Computed values

Calculations on Ga<sub>2</sub>CaSr (Amm2) with DFT (PBEsol) yield a volume of the unit cell (8 atoms) of 217.8 Å³.

Calculations on Hf<sub>3</sub>SiO<sub>8</sub> (Immm) with r2SCAN meta-GGA yield a volume of the unit cell of 271.2 Å³ and a number of formula units Z of 2.

Calculations on CrMo<sub>3</sub> (Fm-3m) with r2SCAN meta-GGA yield a volume of the unit cell (Z = 4) of 236.2 Å³.

Calculations on NiMoHf (Imma) with SevenNet-0 (machine-learned potential) yield a volume of the unit cell (12 atoms) of 192.9 Å³.

With r2SCAN meta-GGA, we obtain for B2 AgMg a volume of the unit cell (Z = 1) of 36.09 Å³ and a volume per atom of 18.04 Å³.

Calculations on HgCaBr<sub>2</sub> (R-3m) with WC yield a volume of the unit cell (hexagonal axes) of 436.5 Å³ and a number of formula units Z of 3.

With r2SCAN+rVV10, we obtain for C14H14Cl2Zr (C2/c) a volume of the unit cell (124 atoms) of 1297 Å³ and a volume per atom of 10.46 Å³.

With r2SCAN+U, we obtain for FeB2O4 (P-1) a volume of the unit cell (Z = 2) of 113.5 Å³.

With PET-MAD-S 1.6 (machine-learned potential), we obtain for Ga5P2AsSb2 (R3m) a volume of the unit cell (hexagonal axes) of 1445 Å³ and a number of formula units Z of 6.

With r2SCAN meta-GGA, we obtain for CoScB<sub>2</sub>O<sub>6</sub> (R-3) a volume of the unit cell (hexagonal axes, Z = 3) of 266.7 Å³.

Calculations on ReNbS<sub>2</sub>Te<sub>2</sub> (Pmn2<sub>1</sub>) with rev-vdW-DF2 yield a volume of the unit cell of 265.9 Å³ and a number of atoms in the cell of 12.

Calculations on LiMg2Pd2Sb2 (P-4m2) with r2SCAN meta-GGA yield a volume of the unit cell of 130.9 Å³ and a number of formula units Z of 1.

With r2SCAN+rVV10+SOC, we obtain for GaHg<sub>2</sub>CuSe<sub>4</sub> (I-4) a volume of the unit cell (16 atoms) of 397.2 Å³ and a volume per atom of 24.82 Å³.

Calculations on Ni2PtSi (Fmmm) with r2SCAN meta-GGA yield a volume of the unit cell of 380.8 Å³, a number of atoms in the cell of 32 and a volume per atom of 11.90 Å³.

With HSE06 hybrid DFT, we obtain for Bi<sub>6</sub>TiO<sub>16</sub>P<sub>2</sub> (C2) a volume of the unit cell (50 atoms) of 702.5 Å³.

With r2SCAN meta-GGA, we obtain for ZnMn<sub>6</sub>LiC<sub>2</sub> (Imm2) a volume of the unit cell of 256.8 Å³ and a number of formula units Z of 2.